Calculated properties

Formula; Symmetry; Method; Result
orthorhombic Cs4TlVP4; I222; PBE; "cell volume V 729.3 Å³; number of atoms in the cell 20"
fluorite-type PtGa2; Fm-3m; TPSS; "unit-cell volume 211.3 Å³; number of formula units Z 4"
monoclinic CoZnSi; P21/m; r²SCAN; "unit cell volume 80.77 Å³; number of formula units Z 2"
CeCl2F4; P2/m; r²SCAN+rVV10; "unit cell volume 138.2 Å³; number of formula units Z 1"
Th3N4; I-43d; HSE06; "cell volume 439.6 Å³; number of formula units Z 4; volume per atom 15.70 Å³"
tetragonal WPd2Ag; P4/mmm; PET-MAD-S 1.6 (machine-learned potential); "volume of the unit cell 62.57 Å³; number of formula units Z 1"
trigonal Os2Co3Ge; P-3m1; MACE-MPA-0 (machine-learned potential); "conventional cell volume 75.32 Å³; number of formula units Z 1; volume per atom 12.55 Å³"
rhombohedral Na3HgF6; R3; r²SCAN; unit cell volume (hexagonal axes, Z = 3) 427.9 Å³
orthorhombic Ba4P2O; Cmce; HSE06; "unit cell volume 887.3 Å³; number of atoms in the cell 28; volume per atom 31.69 Å³"
CsYCd2Te4; P3m1; r²SCAN; conventional cell volume (8 atoms) 301.4 Å³
monoclinic CaSe2; C2/c; HSE06; "unit cell volume (12 atoms) 312.9 Å³; volume per atom 26.07 Å³"
tetragonal TaNbCo4Mo2; P-4m2; PET-OMat-S (machine-learned potential); "unit-cell volume 109.4 Å³; number of atoms in the cell 8"
orthorhombic SrSn4Se3S2; Immm; PET-OMAD-S (machine-learned potential); "cell volume (Z = 2) 521.2 Å³; volume per atom 26.06 Å³"
trigonal Ba2SrGa2; P-3m1; HSE06; "unit cell volume 195.8 Å³; number of atoms in the cell 5"
Ca3SbBrCl2; P4/mmm; HSE06; "unit cell volume (Z = 1) 218.8 Å³; volume per atom 31.26 Å³"
monoclinic Li2SrCaMg2Si2N6; C2; PBEsol; cell volume (28 atoms) 334.0 Å³
Ag2SnF6; P21/c; r²SCAN; "cell volume V 298.1 Å³; number of atoms in the cell 18"
monoclinic Ag2AlTe3; Cc; r²SCAN; "cell volume (24 atoms) 741.0 Å³; volume per atom 30.88 Å³"
tetragonal Na4AgHg2Cd; P-4m2; r²SCAN; unit-cell volume (8 atoms) 181.9 Å³
trigonal SnSi2Ge; P3m1; optB88-vdW; "unit-cell volume (4 atoms) 100.6 Å³; volume per atom 25.15 Å³"
trigonal ScTiPbN; P-3m1; r²SCAN; "unit-cell volume 130.4 Å³; number of formula units Z 2"
rhombohedral SnZnSe2; R-3m; PBE; "unit cell volume (hexagonal axes, Z = 3) 286.0 Å³; volume per atom 23.83 Å³"
rhombohedral Ta3C2; R-3m; r²SCAN; "unit cell volume (hexagonal axes) 190.8 Å³; number of formula units Z 3"
CaSnNCl; R3m; PBE+D3(BJ); cell volume V (hexagonal axes, 12 atoms) 247.0 Å³